DFT results

Cu$_3$TaTe$_4$ (100) on top of ScF$_3$ (100) was studied in r2SCAN+rVV10 with HSE06 band edges, where its valence band step from ScF$_3$ to Cu$_3$TaTe$_4$ equals 6.60 eV and its conduction band step from ScF$_3$ to Cu$_3$TaTe$_4$ equals -0.564 eV.
Ag$_2$ZnSnS$_4$ (001) on top of TiO$_2$ (112) [I4$_1$/amd] was studied in r2SCAN+rVV10 with HSE06 band edges, where its valence band step from TiO$_2$ to Ag$_2$ZnSnS$_4$ equals 2.87 eV and its conduction band step from TiO$_2$ to Ag$_2$ZnSnS$_4$ equals 0.60 eV.
Within r2SCAN+rVV10 with HSE06 band edges, F-43m SiC(110) on P42/mnm NiF2(110) is found to have a valence band step from NiF$_2$ to SiC of 2.34 eV and a conduction band step from NiF$_2$ to SiC of -1.43 eV.
Within r2SCAN+rVV10 with HSE06 band edges, LaScO$_3$ (100) on top of SnO$_2$ (100) is found to have a valence band step from SnO$_2$ to LaScO$_3$ of 0.696 eV and a conduction band step from SnO$_2$ to LaScO$_3$ of 3.68 eV.
LiC (101) on top of AlInP$_2$ (100) [zincblende (110)] was studied in r2SCAN+rVV10 with HSE06 band edges, where its valence band step from AlInP$_2$ to LiC equals -2.56 eV and its conduction band step from AlInP$_2$ to LiC equals -0.0998 eV.
Within r2SCAN+rVV10 with HSE06 band edges, PrSF (001) on top of OsP$_2$ (101) (remark: 4f levels left out) is found to have a valence band step from OsP$_2$ to PrSF of -1.69 eV and a conduction band step from OsP$_2$ to PrSF of -0.992 eV.
Within r2SCAN+rVV10 with HSE06 band edges, P-3m1 Li2CeP2(0001) on P41212 SiO2(001) is found to have a valence band step from SiO$_2$ to Li$_2$CeP$_2$ of 3.81 eV and a conduction band step from SiO$_2$ to Li$_2$CeP$_2$ of -2.31 eV.
Within r2SCAN+rVV10 with HSE06 band edges, CuGaTe$_2$ (110) on top of cubic CdSe (110) is found to have a valence band step from CdSe to CuGaTe$_2$ of 1.07 eV and a conduction band step from CdSe to CuGaTe$_2$ of 0.884 eV.
NbO$_2$ (100) on top of GeS (100) was studied in r2SCAN+rVV10 with HSE06 band edges, where its valence band step from GeS to NbO$_2$ equals 0.23 eV and its conduction band step from GeS to NbO$_2$ equals 0.06 eV.
LiF (100) on top of BiInO$_3$ (100) was studied in r2SCAN+rVV10 with HSE06 band edges, where its valence band step from BiInO$_3$ to LiF equals -2.56 eV and its conduction band step from BiInO$_3$ to LiF equals 5.45 eV.
I-42d CuAlSe2(110) on P-4m2 Ga2AsP(112) [zincblende (110)], fit 2 was studied in HSE06 (remark: not checked against measurements), where its valence band step from Ga$_2$AsP to CuAlSe$_2$ equals -0.38 eV and its conduction band step from Ga$_2$AsP to CuAlSe$_2$ equals 0.16 eV.
Within r2SCAN+rVV10 with HSE06 band edges, SiGe (110) on top of CuInSe$_2$ (110) (remark: not checked against measurements) is found to have a valence band step from CuInSe$_2$ to SiGe of 0.41 eV and a conduction band step from CuInSe$_2$ to SiGe of 0.68 eV.
SnTe (110) on top of WSe$_2$ (0001), coincidence cell 2 was studied in r2SCAN+rVV10 with HSE06 band edges, where its valence band step from WSe$_2$ to SnTe equals 0.682 eV and its conduction band step from WSe$_2$ to SnTe equals -0.479 eV.
Within r2SCAN+rVV10, InGaAs$_2$ (112) [zincblende (110)] on top of CdSnAs$_2$ (110), coincidence cell 3 (remark: not checked against measurements) is found to have a valence band step from CdSnAs$_2$ to InGaAs$_2$ of 0.03 eV and a conduction band step from CdSnAs$_2$ to InGaAs$_2$ of 0.26 eV.
BaH$_2$ (100) on top of BaTe (100) was studied in r2SCAN+rVV10 with HSE06 band edges, where its valence band step from BaTe to BaH$_2$ equals -0.41 eV and its conduction band step from BaTe to BaH$_2$ equals 1.43 eV.
Within r2SCAN+rVV10 with HSE06 band edges, Al$_5$C$_3$N (0001) on top of NiO (100) is found to have a valence band step from NiO to Al$_5$C$_3$N of 1.23 eV and a conduction band step from NiO to Al$_5$C$_3$N of -1.09 eV.
Within r2SCAN+rVV10 with HSE06 band edges, tetragonal BaTiO$_3$ (110) on top of CuInSe$_2$ (110) is found to have a valence band step from CuInSe$_2$ to BaTiO$_3$ of -2.55 eV and a conduction band step from CuInSe$_2$ to BaTiO$_3$ of -0.00612 eV.
Within r2SCAN+rVV10 with HSE06 band edges, AlInP$_2$ (001) [zincblende (100)] on top of BaSnO$_3$ (100), coincidence cell 2 is found to have a valence band step from BaSnO$_3$ to AlInP$_2$ of 1.98 eV and a conduction band step from BaSnO$_3$ to AlInP$_2$ of 1.58 eV.
Within r2SCAN+rVV10 with HSE06 band edges, SnF$_4$ (001) on top of MoSe$_2$ (0001), coincidence cell 2 is found to have a valence band step from MoSe$_2$ to SnF$_4$ of -5.12 eV and a conduction band step from MoSe$_2$ to SnF$_4$ of -0.975 eV.
Within r2SCAN+rVV10 with HSE06 band edges, MgI$_2$ (0001) on top of InP (111)B is found to have a valence band step from InP to MgI$_2$ of -2.13 eV and a conduction band step from InP to MgI$_2$ of 0.629 eV.
I-42d CuInSe2(101) on R-3c Cr2O3(01-12) was studied in r2SCAN+rVV10 with HSE06 band edges, where its valence band step from Cr$_2$O$_3$ to CuInSe$_2$ equals 1.71 eV and its conduction band step from Cr$_2$O$_3$ to CuInSe$_2$ equals -2.10 eV.
Within r2SCAN+rVV10 with HSE06 band edges, rhombohedral Al$_2$O$_3$ (11$\bar{2}$3) on top of CdP$_2$ (100) is found to have a valence band step from CdP$_2$ to Al$_2$O$_3$ of -3.03 eV and a conduction band step from CdP$_2$ to Al$_2$O$_3$ of 3.04 eV.
Within r2SCAN+rVV10 with HSE06 band edges, tetragonal ZrO$_2$ (101) on top of SrZn$_2$P$_2$ (0001) is found to have a valence band step from SrZn$_2$P$_2$ to ZrO$_2$ of -3.91 eV and a conduction band step from SrZn$_2$P$_2$ to ZrO$_2$ of 0.340 eV.
Within r2SCAN+rVV10 with HSE06 band edges, F-43m GaSb(100) on Fm-3m LaP(100) is found to have a valence band step from LaP to GaSb of 0.59 eV and a conduction band step from LaP to GaSb of 1.13 eV.
MgS (100) on top of CaZnF$_4$ (001) was studied in r2SCAN+rVV10 with HSE06 band edges, where its valence band step from CaZnF$_4$ to MgS equals 3.39 eV and its conduction band step from CaZnF$_4$ to MgS equals -0.601 eV.
hexagonal ZnS (10$\bar{1}$0) [4H polytype] on top of InTaO$_4$ (11$\bar{1}$) was studied in r2SCAN+rVV10 with HSE06 band edges, where its valence band step from InTaO$_4$ to ZnS equals 2.03 eV and its conduction band step from InTaO$_4$ to ZnS equals 0.112 eV.
Within r2SCAN+rVV10 with HSE06 band edges, R-3m NaInS2(10-14) on Pa-3 FeS2(100) is found to have a valence band step from FeS$_2$ to NaInS$_2$ of -0.298 eV and a conduction band step from FeS$_2$ to NaInS$_2$ of 0.267 eV.
Within r2SCAN+rVV10 with HSE06 band edges, CuAlTe$_2$ (001) on top of ZnGa$_2$O$_4$ (100) is found to have a valence band step from ZnGa$_2$O$_4$ to CuAlTe$_2$ of 4.25 eV and a conduction band step from ZnGa$_2$O$_4$ to CuAlTe$_2$ of 1.95 eV.
Within r2SCAN+rVV10 with HSE06 band edges, Fm-3m SrO(100) on P-4m2 Ga2AsP(001) [zincblende (100)] is found to have a valence band step from Ga$_2$AsP to SrO of -1.15 eV and a conduction band step from Ga$_2$AsP to SrO of 1.86 eV.
Within r2SCAN+rVV10 with HSE06 band edges, R-3c AlF3(01-12) on P63mc CdS(11-20) is found to have a valence band step from CdS to AlF$_3$ of -4.91 eV and a conduction band step from CdS to AlF$_3$ of 3.64 eV.
Within r2SCAN+rVV10 with HSE06 band edges, CoF$_2$ (101) on top of CaGeN$_2$ (101) is found to have a valence band step from CaGeN$_2$ to CoF$_2$ of -2.14 eV and a conduction band step from CaGeN$_2$ to CoF$_2$ of -1.18 eV.
CaCO$_3$ (21$\bar{3}$4) on top of HfSe$_3$ (001) was studied in r2SCAN+rVV10 with HSE06 band edges, where its valence band step from HfSe$_3$ to CaCO$_3$ equals -1.24 eV and its conduction band step from HfSe$_3$ to CaCO$_3$ equals 5.07 eV.